{"compound": "PtTiSi2", "space_group": "Pmn21", "method": "GGA-PBEsol", "volume of the conventional unit cell (8 atoms) [Å³]": 121.0}
{"compound": "CsAgCo2Cl8", "space_group": "No. 1", "method": "r²SCAN+U+rVV10", "volume of the conventional unit cell [Å³]": 313.4, "number of formula units Z": 1}
{"compound": "YCr(BO3)2", "space_group": "R-3", "method": "HSE", "volume of the conventional unit cell (hexagonal axes, Z = 3) [Å³]": 304.5}
{"compound": "Rb2NaIrBr6", "space_group": "No. 164", "method": "r²SCAN", "volume of the conventional unit cell [Å³]": 334.5, "number of atoms in the cell": 10}
{"compound": "ErHoCoAl5", "space_group": "No. 160", "method": "GGA-PBE", "volume of the conventional unit cell (hexagonal axes) [Å³]": 1338, "number of atoms in the cell": 72, "volume per atom [Å³]": 18.58}
{"compound": "ordered Si0.5Ge2.5N4", "space_group": "No. 6", "method": "GGA-PBEsol", "volume of the conventional unit cell (14 atoms) [Å³]": 168.7, "volume per atom [Å³]": 12.05}
{"compound": "BaCu2Se2", "space_group": "No. 62", "method": "r²SCAN+rVV10", "volume of the conventional unit cell (20 atoms) [Å³]": 425.6}
{"compound": "AgAlS2", "space_group": "No. 6", "method": "PET-MAD-S 1.6 (machine-learned potential)", "volume of the conventional unit cell (16 atoms) [Å³]": 313.9}
{"compound": "LaZnPO", "space_group": "R-3m", "method": "r²SCAN+D3(BJ)", "volume of the conventional unit cell (hexagonal axes) [Å³]": 437.3, "number of atoms in the cell": 24}
{"compound": "Li2ThBr6", "space_group": "No. 162", "method": "BEEF-vdW", "volume of the conventional unit cell (Z = 1) [Å³]": 289.1, "volume per atom [Å³]": 32.12}
{"compound": "ordered Hg0.5Cd0.5S0.5Te0.5", "space_group": "No. 160", "method": "GGA-PBEsol", "volume of the conventional unit cell (hexagonal axes, 12 atoms) [Å³]": 356.0, "volume per atom [Å³]": 29.66}
{"compound": "Mn2Ni4ZnGe", "space_group": "No. 12", "method": "GGA-PBEsol", "volume of the conventional unit cell (Z = 2) [Å³]": 184.6}